Calculated properties

crystal  space group  method  result
In2GaAlP4  P-42m  MACE-MPA-0 (machine-learned potential)  unit cell volume 189.2 Å³; number of atoms in the cell 8; volume per atom 23.64 Å³
tetragonal SnInPd₂  P4/mmm  vdW-DF-cx  unit cell volume 72.51 Å³; number of formula units Z 1
monoclinic Sn₂Li₂Se₃  C2/m  PET-OMAD-S (machine-learned potential)  unit cell volume 326.6 Å³; number of atoms in the cell 14
hexagonal AlSc₂  P6₃/mmc  PBEsol  unit cell volume 124.2 Å³; number of formula units Z 2
fcc copper  -  PBE+D3  unit cell volume (4 atoms) 45.82 Å³; volume per atom 11.46 Å³
Na2PbSnCl6  R3  r2SCAN  unit cell volume (hexagonal axes, 30 atoms) 860.0 Å³; volume per atom 28.67 Å³
CdPbSSe  P3m1  r2SCAN  unit cell volume 377.5 Å³; number of atoms in the cell 12
triclinic MoVCrO₇  P1̄  PBE+U  unit cell volume 296.4 Å³; number of atoms in the cell 20
Bi  Fm-3m  LDA  unit cell volume 122.2 Å³; number of atoms in the cell 4; volume per atom 30.56 Å³
Ta3Mo  P4/mmm  PET-OMAD-S (machine-learned potential)  unit cell volume (4 atoms) 67.85 Å³
double perovskite TaScBa₂O₆  Fm3̄m  MACE-MPA-0+D3(BJ) (machine-learned potential)  unit cell volume (40 atoms) 564.7 Å³
triclinic C₂H₂₀CuLi₂N₆O₂₂P₆  P1̄  r2SCAN+rVV10  unit cell volume 572.9 Å³; number of formula units Z 1; volume per atom 9.710 Å³